Calculations on the Lu/BAs(001) interface with r²SCAN with HSE06 band edges (remark: this method failed a lab check: a barrier's change between two contacts on one III–V crystal; this method failed a lab check: a barrier's change between two nitrides or other such compounds on Si or Ge) yield an n-type Schottky barrier height of 0.937 eV and a p-type Schottky barrier height of 0.824 eV.
With r²SCAN+rVV10 with HSE06 band edges, we obtain for MnIr(112)/CdTe(110) (remark: this method failed a lab check: a barrier's change between two metals on one substrate) an n-type Schottky barrier height of 0.0681 eV and a p-type Schottky barrier height of 1.22 eV.
With r²SCAN with hybrid band edges, we obtain for amorphous Zn0.6Ti0.4O1.4 on Si (remark: a learned potential made the glass; this method failed its lab check) a conduction-band edge of the insulator above that of the semiconductor of 0.514 eV and a valence-band edge of the semiconductor above that of the insulator of 3.17 eV.
With r²SCAN+rVV10 with HSE06 band edges, we obtain for PtGe2(010)/LaCuO2(01-12) (remark: this method failed a lab check: a barrier's change between two metals on one substrate) an n-type Schottky barrier height of 1.29 eV and a p-type Schottky barrier height of 2.53 eV.
With r²SCAN+rVV10 with HSE06 band edges, we obtain for In(101) on Sr2TiO4(001) (K2NiF4 structure) an n-type Schottky barrier height of 0.23 eV.
Calculations on the VPd3/AlGaN2(000-1) interface with r²SCAN with HSE06 band edges (remark: this method failed its lab check) yield an n-type Schottky barrier height of 2.32 eV and a p-type Schottky barrier height of 1.87 eV.
With r²SCAN with HSE06 band edges, we obtain for Gd3Si5 on Si(001) (remark: this method failed its lab check; 4f levels left out) an n-type Schottky barrier height of 0.29 eV and a p-type Schottky barrier height of 0.83 eV.
Calculations on the W/AlGaN2(10-10) interface with r²SCAN with HSE06 band edges (remark: this method failed its lab check) yield an n-type Schottky barrier height of 1.84 eV and a p-type Schottky barrier height of 2.35 eV.
Calculations on Fm-3m Ag(100) on Fd-3m CoAl2O4(100) with r²SCAN+rVV10 with HSE06 band edges (remark: this method failed a lab check: a barrier's change between two metals on one substrate) yield an n-type Schottky barrier height of 2.88 eV and a p-type Schottky barrier height of 2.21 eV.
With r²SCAN+rVV10 with HSE06 band edges, we obtain for TmAu(110)/CsBr(110) (remark: this method failed a lab check: a barrier's change between two metals on one substrate; 4f levels left out) an n-type Schottky barrier height of 1.09 eV and a p-type Schottky barrier height of 4.48 eV.
Calculations on the AuZn/BeTe(001) interface with r²SCAN with HSE06 band edges (remark: this method failed its lab check) yield an n-type Schottky barrier height of 1.74 eV and a p-type Schottky barrier height of 0.67 eV.
Calculations on the Nb4N5/4H-SiC(000-1) interface with r²SCAN with HSE06 band edges (remark: this method failed its lab check) yield an n-type Schottky barrier height of 1.94 eV and a p-type Schottky barrier height of 1.20 eV.